Calculated properties

amorphous Ge27S50Te23 by r²SCAN+rVV10 (remark: a learned potential made the glass) -> specific heat capacity in the harmonic approximation at 500 K 0.369 J/g·K, specific heat capacity in the harmonic approximation at 600 K 0.374 J/g·K
IGTO glass (Sn:In:Ga = 59:27:14) by r²SCAN+rVV10 (remark: a learned potential made the glass) -> specific heat capacity in the harmonic approximation at 500 K 0.447 J/g·K, specific heat capacity in the harmonic approximation at 600 K 0.462 J/g·K